Simulation summary

Y3Sc2Ge3 (P6_3/mcm, No. 193) by DFT-r2SCAN (remark: metallic, and in good metals electrons carry most of the heat) -> bulk over shear modulus 1.32, longitudinal sound speed 5.58 km/s, transverse sound speed 3.42 km/s, mean sound speed 3.78 km/s, Debye temperature 396 K, minimum lattice thermal conductivity 0.86 W/(m K)
Sc8Ni2Rh (C2/m, No. 12) by DFT-r2SCAN (remark: metallic, and in good metals electrons carry most of the heat) -> bulk over shear modulus 2.66, longitudinal sound speed 5.29 km/s, transverse sound speed 2.65 km/s, mean sound speed 2.97 km/s, Debye temperature 327 K, minimum lattice thermal conductivity 0.81 W/(m K)
TaNi4Ag (F-43m) by DFT-r2SCAN (remark: metallic, and in good metals electrons carry most of the heat) -> bulk over shear modulus 2.17, longitudinal sound speed 5.57 km/s, transverse sound speed 2.97 km/s, mean sound speed 3.32 km/s, Debye temperature 428 K, minimum lattice thermal conductivity 1.2 W/(m K)
Sr2AgSb (Fm-3m, No. 225) by r²SCAN+rVV10 -> bulk over shear modulus 1.50, longitudinal sound speed 3.63 km/s, transverse sound speed 2.15 km/s, mean sound speed 2.38 km/s, Debye temperature 227 K, minimum lattice thermal conductivity 0.45 W/(m K)
Sr2Ca2Sb2O (I4/mmm, No. 139) by r²SCAN+rVV10 -> bulk over shear modulus 1.41, longitudinal sound speed 4.72 km/s, transverse sound speed 2.85 km/s, mean sound speed 3.15 km/s, Debye temperature 311 K, minimum lattice thermal conductivity 0.64 W/(m K)
C14H4N4F6 (P-1, No. 2) by r²SCAN+rVV10 -> bulk over shear modulus 2.52, longitudinal sound speed 3.33 km/s, transverse sound speed 1.69 km/s, mean sound speed 1.90 km/s, Debye temperature 258 K, minimum lattice thermal conductivity 0.78 W/(m K)
Ni3Bi2S2 (C2/m, No. 12) by DFT-r2SCAN (remark: metallic, and in good metals electrons carry most of the heat) -> bulk over shear modulus 3.39, longitudinal sound speed 3.32 km/s, transverse sound speed 1.53 km/s, mean sound speed 1.72 km/s, Debye temperature 194 K, minimum lattice thermal conductivity 0.51 W/(m K)
YRu4P3 (P4/mmm, No. 123) by DFT-r2SCAN (remark: metallic, and in good metals electrons carry most of the heat) -> bulk over shear modulus 2.10, longitudinal sound speed 6.13 km/s, transverse sound speed 3.31 km/s, mean sound speed 3.69 km/s, Debye temperature 445 K, minimum lattice thermal conductivity 1.2 W/(m K)